Calculated properties

CaPdAu3 (Cmcm)
functional: r2SCAN meta-GGA
mean Ca Bader volume: 13.8 Å³
mean Pd Bader volume: 17.9 Å³
mean Au Bader volume: 23.0 Å³

K$_2$ThSeS$_2$ (C2/m), N-on-S substitution
functional: DD-RSH-CAM
(+/2+) double donor level above the valence band: 1.33 eV
(+/2+) double donor level below the conduction band: 3.14 eV
(-/+) transition level above the valence band: 1.97 eV
(-/+) transition level below the conduction band: 2.50 eV

Cu$_6$GaGe (copper gallium germanide) (Pmm2)
functional: r2SCAN meta-GGA
Ge quadrupolar coupling magnitude: 9.30 MHz
highest NQR transition frequency for Ge: 1.52 MHz

Mg2Te6Tl3U (C2/m)
functional: r²SCAN+rVV10
electric field gradient V$_{zz}$ at Mg: -0.083 ×10²¹ V/m²
η of the EFG at Mg: 0.53
Mg quadrupolar coupling magnitude: 0.397 MHz
highest NQR transition frequency for Mg: 0.113 MHz

Sr$_5$Se$_7$ (strontium selenide) (P$\bar{1}$)
functional: r²SCAN+rVV10
m$_e$* at 20° from [1$\bar{1}$1]: 0.73 m₀
m$_e$* at 23° from b: 3.0 m₀
effective electron mass at 31° to the a* axis: 5.1 m₀

MgSn$_3$Br$_2$Cl$_6$ (C2/m)
functional: r²SCAN+rVV10
mean Mg Bader volume: 5.7 Å³
mean Sn Bader volume: 22.9 Å³
mean Br Bader volume: 38.2 Å³
mean Cl Bader volume: 32.4 Å³

La-Pt-In compound La$_2$PtIn$_8$ (P4/mmm)
functional: r2SCAN meta-GGA
ρλ along the worst axis: 33.9 ×10⁻¹⁶ Ω m²

Cs$_2$NaBrF$_6$ (I4/mmm)
functional: r2SCAN meta-GGA
density-of-states mass of conduction electrons: 10 m₀
conduction band effective density of states N$_c$ at room temperature: 8e+20 cm^-3
gap to the next-higher conduction band: 0.00 eV
hole effective mass: 3.8 m₀
valence-band density-of-states effective mass: 14 m₀
N$_V$ (300 K): 1.3e+21 cm^-3

amorphous Si$_{0.62}$Sr$_{0.25}$B$_{0.13}$O$_{0.86}$N$_{0.55}$
functional: r²SCAN with HSE06's shift
remark: a learned potential made the glass
calculated E$_g$ (Tauc): 5.080 eV
refractive index n at λ = 633 nm: 1.733

Ce2PdGe (P21/m)
functional: DFT (PBEsol)
ΔH$_f$: -0.63 eV/atom

Sc5Si2Te (I4/mcm), (110) surface, ending in half a plane of Sc2Te2 over 2 Sc
functional: r2SCAN meta-GGA
workfunction: 3.20 eV

Sr$_5$Al$_2$F$_{16}$ (strontium aluminum fluoride) (Ccce)
functional: r2SCAN meta-GGA
electric field gradient V$_{zz}$ at Al: 0.54 ×10²¹ V/m²
η of the EFG at Al: 0.60
Al quadrupolar coupling magnitude: 1.92 MHz
highest NQR transition frequency for Al: 0.542 MHz

Ti$_{11}$B$_{18}$C$_2$ (Immm)
functional: r2SCAN meta-GGA
V/N: 8.6 A^3/atom

TlSrCl$_3$ (thallium strontium chloride) (Cmcm)
functional: r²SCAN+rVV10
electric field gradient V$_{zz}$ at Tl: 3.16 ×10²¹ V/m²
η of the EFG at Tl: 0.43
electric field gradient V$_{zz}$ at Sr: 2.37 ×10²¹ V/m²
η of the EFG at Sr: 0.16
Sr quadrupolar coupling magnitude: 17.5 MHz
highest NQR transition frequency for Sr: 2.91 MHz

wurtz-stannite Cu$_2$HgSiS$_4$, F-on-S substitution, Wyckoff 4b, (x, y, z) = (0.22, 0.84, 0.14)
functional: r²SCAN with HSE06 band edges
(-/+) transition level above the valence band: 1.42 eV
(-/+) transition level below the conduction band: 0.22 eV

ordered TaTiGe$_{0.5}$Si$_{0.5}$ (P4mm)
functional: AM05
density of states N(E) averaged over approximately E$_F$ ± 0.2 eV: 0.561 states/eV per atom

Ba-Pt-Cu compound BaPt$_3$Cu$_2$ (P6/mmm), uniaxial strain ∥ [0001]: +1.2%
functional: r²SCAN+SOC
density of states N(E) averaged over approximately E$_F$ ± 0.2 eV: 0.445 states/eV per atom
E(ε) − E(0): 1.211 meV/atom
longitudinal stress in uniaxial tension (+) or compression (−): 2.135 GPa

CaTi$_2$N$_3$ (calcium titanium nitride) (Immm), (010)-oriented surface, slab thickness = 8.3 Å
functional: r2SCAN meta-GGA
surface energy γ: 1.30 J/m^2

Ca-Y-Mg compound CaY$_2$Mg$_2$ (Cmcm)
functional: r2SCAN meta-GGA
ρλ along the worst axis: 62.2 ×10⁻¹⁶ Ω m²

trirutile-type Li$_2$TiF$_6$, holes in the valence band
functional: HSE06 + SOC
highest power factor normalised by the relaxation time at room temperature: 6.4 ×10¹⁰ W/(m K² s)
highest power factor normalised by the relaxation time at 600 K: 15 ×10¹⁰ W/(m K² s)
highest power factor normalised by the relaxation time at 900 K: 19 ×10¹⁰ W/(m K² s)

V5B2C (I4/mcm), neutral B vacancy, 32-atom cell, from the pure elements
functional: HSE06 hybrid DFT
remark: doubtful: it includes the strain energy of another functional's geometry
formation energy E$_f$: 3.60 eV

Y4AsPS2 (P2/m)
functional: r2SCAN meta-GGA
real part of the relative permittivity at 633 nm: 1.9
imaginary part of the relative permittivity at 633 nm: 0.76

MnScF$_6$ (manganese scandium fluoride) (C2/c)
functional: r²SCAN+U
net magnetic moment μ: 0.50 μB per atom

P4/mcc TaTe4(100) on I-4 BPO4(100)
functional: r²SCAN+rVV10 with HSE06 band edges
remark: this method failed a lab check: a barrier's change between two metals on one substrate
Schottky barrier height for electrons: 2.44 eV
Schottky barrier height for holes: 7.20 eV